{"compound": "cesium bismuth protactinium oxide Cs3BiPa2O9", "space_group": "P-3m1, no. 164", "method": "r2SCAN", "Bi–O nearest-neighbor distance [Å]": 2.17, "Pa–O nearest-neighbor distance [Å]": 2.19, "Cs–O nearest-neighbor distance [Å]": 3.09}
{"compound": "lithium bismuth scandium sulfide Li3Bi2ScS6", "space_group": "C2/m, no. 12", "method": "r2SCAN", "Sc–S nearest-neighbor distance [Å]": 2.62, "Li–S nearest-neighbor distance [Å]": 2.67, "Bi–S nearest-neighbor distance [Å]": 2.79}
{"compound": "strontium calcium oxide SrCa2O3", "space_group": "P-3m1, no. 164", "method": "r2SCAN", "Ca–O nearest-neighbor distance [Å]": 2.43, "Sr–O nearest-neighbor distance [Å]": 2.53}
{"compound": "C6H6BrN5", "space_group": "P21", "method": "r2SCAN+rVV10", "H–N nearest-neighbor distance [Å]": 1.05, "C–H nearest-neighbor distance [Å]": 1.08, "nearest-neighbour spacing d(N–N) [Å]": 1.30, "C–N nearest-neighbor distance [Å]": 1.33, "nearest-neighbour spacing d(C–C) [Å]": 1.37, "H–Br nearest-neighbor distance [Å]": 2.15}
{"compound": "scandium magnesium boride ScMgB", "space_group": "P-3m1, no. 164", "method": "r2SCAN", "nearest-neighbour spacing d(B–B) [Å]": 1.83, "Sc–B nearest-neighbor distance [Å]": 2.50, "nearest-neighbour spacing d(Mg–Mg) [Å]": 3.17}
{"compound": "Ca2CoNi3Ge4", "space_group": "P-4m2", "method": "r2SCAN", "Co–Ge nearest-neighbor distance [Å]": 2.37, "Ni–Ge nearest-neighbor distance [Å]": 2.37, "Ca–Ge nearest-neighbor distance [Å]": 3.11}
{"compound": "rubidium lead yttrium fluoride RbPb2YF8", "space_group": "Pmmm, no. 47", "method": "r2SCAN", "Y–F nearest-neighbor distance [Å]": 2.26, "Pb–F nearest-neighbor distance [Å]": 2.40, "Rb–F nearest-neighbor distance [Å]": 2.68}
{"compound": "strontium calcium arsenide Sr2Ca3As4", "space_group": "P21/c, no. 14", "method": "r2SCAN+rVV10", "nearest-neighbour spacing d(As–As) [Å]": 2.53, "Ca–As nearest-neighbor distance [Å]": 2.88, "Sr–As nearest-neighbor distance [Å]": 3.07}
{"compound": "titanium tungsten carbide Ti5WC5", "space_group": "C2/m, no. 12", "method": "r2SCAN", "Ti–C nearest-neighbor distance [Å]": 2.03, "W–C nearest-neighbor distance [Å]": 2.16}
{"compound": "Co-Rh compound Co3Rh", "space_group": "P63/mmc, no. 194", "method": "r2SCAN", "nearest-neighbour spacing d(Co–Co) [Å]": 2.48, "Co–Rh nearest-neighbor distance [Å]": 2.55}
{"compound": "silver bromide AgBr3", "space_group": "R-3m, no. 166", "method": "r2SCAN+rVV10", "nearest-neighbour spacing d(Br–Br) [Å]": 2.57, "Ag–Br nearest-neighbor distance [Å]": 2.82}
{"compound": "Mn-Pd-Ag compound MnPd9Ag2", "space_group": "P4/mmm, no. 123", "method": "r2SCAN", "Mn–Pd nearest-neighbor distance [Å]": 2.74, "nearest-neighbour spacing d(Pd–Pd) [Å]": 2.74, "Pd–Ag nearest-neighbor distance [Å]": 2.78}
{"compound": "magnesium manganese selenide Mg5MnSe6", "space_group": "C2/m, no. 12", "method": "r2SCAN", "Mg–Se nearest-neighbor distance [Å]": 2.73, "Mn–Se nearest-neighbor distance [Å]": 2.73}
{"compound": "calcium lanthanum palladium silicide CaLaPd4Si4", "space_group": "P4/mmm, no. 123", "method": "r2SCAN", "nearest-neighbour spacing d(Si–Si) [Å]": 2.40, "Pd–Si nearest-neighbor distance [Å]": 2.45, "Ca–Pd nearest-neighbor distance [Å]": 3.22, "La–Si nearest-neighbor distance [Å]": 3.24}
{"compound": "GdRh2In", "space_group": "P4/mmm", "method": "r2SCAN", "Gd–Rh nearest-neighbor distance [Å]": 2.87, "Rh–In nearest-neighbor distance [Å]": 2.87}
{"compound": "Y4Sb2Te", "space_group": "I-42d, no. 122", "method": "r2SCAN+rVV10", "Y–Sb nearest-neighbor distance [Å]": 3.05, "Y–Te nearest-neighbor distance [Å]": 3.07}
{"compound": "Y3CSb", "space_group": "Cmcm, no. 63", "method": "r2SCAN", "Y–C nearest-neighbor distance [Å]": 2.50, "Y–Sb nearest-neighbor distance [Å]": 3.14}
{"compound": "PdAu3F9", "space_group": "Cc", "method": "r2SCAN", "Pd–F nearest-neighbor distance [Å]": 1.89, "Au–F nearest-neighbor distance [Å]": 1.92}
{"compound": "calcium indium bromide CaInBr3", "space_group": "Cmcm, no. 63", "method": "r2SCAN+rVV10", "Ca–Br nearest-neighbor distance [Å]": 2.86, "In–Br nearest-neighbor distance [Å]": 3.19}
{"compound": "Sc-Hf-Ag compound ScHfAg", "space_group": "C2/m, no. 12", "method": "r2SCAN", "nearest-neighbour spacing d(Hf–Hf) [Å]": 2.88, "Sc–Ag nearest-neighbor distance [Å]": 2.92}
{"compound": "Ba12V4O19", "space_group": "C2/m", "method": "r2SCAN", "V–O nearest-neighbor distance [Å]": 1.81, "Ba–O nearest-neighbor distance [Å]": 2.57}
{"compound": "Cu3VSe2S2", "space_group": "Cmm2, no. 35", "method": "r2SCAN", "V–S nearest-neighbor distance [Å]": 2.21, "Cu–S nearest-neighbor distance [Å]": 2.27, "V–Se nearest-neighbor distance [Å]": 2.34}
{"compound": "Re3Te4Cl", "space_group": "P-1, no. 2", "method": "r2SCAN+rVV10", "Re–Cl nearest-neighbor distance [Å]": 2.39, "nearest-neighbour spacing d(Re–Re) [Å]": 2.64, "Re–Te nearest-neighbor distance [Å]": 2.69}
{"compound": "calcium iron fluoride CaFeF5", "space_group": "C2/c, no. 15", "method": "r2SCAN+U", "Fe–F nearest-neighbor distance [Å]": 1.89, "Ca–F nearest-neighbor distance [Å]": 2.21}